{"formula": "ordered Ga₀.₅Al₀.₅N", "sg": "P4/mmm", "case": "-0.75% uniaxial strain along [110]", "xc": "PBEsol", "average volume per atom [Å^3/atom]": 8.9}
{"formula": "ZnMg₅S₆", "sg": "C2/m", "xc": "WC", "remark": "doubtful", "m_h* (harmonic average over directions) [m_0]": 0.743}